Formula; Symmetry; Functional; Remark; max. atomic moment [μB]; Volume magnetization μ_0M [T]; Magnitude of the spin polarisation of the Fermi-level density of states [%]; Ferromagnetic stabilization energy relative to the lowest competing magnetic order [meV per magnetic atom]
B2CdIr5MgNi; P2/m, #10; DFT (r2SCAN); the magnetic order is undecided; 0.86; 0.09; 10; -1
FeRu; P6_3/mmc, #194; DFT (r2SCAN); -; 2.94; 0.00; 0.00; -187